Computed values

formula  symmetry  case  method  remark  surface energy [J/m²]
KLi2BO3  Pnma  (011) surface, ending in Li over K  r2SCAN meta-GGA  -  0.51
CaPtAl<sub>2</sub> (11-20) surface  R3m, rhombohedral  6.5-Å-thick slab  PET-MAD-S 1.6 (machine-learned potential)  -  1.20
LiMgCuSn (111) surface  F-43m, cubic  -  r2SCAN meta-GGA  perhaps lowered by a distortion  0.47
KBa4O5  Immm  (105) surface  r²SCAN+rVV10  -  0.47